DFT results

According to r²SCAN, V2CrCo3 (No. 65) has a net moment of 0.00 μB/formula unit. At the PBE+U level, KNiP3O9 (No. 146) shows a net moment of 2.00 μB/formula unit.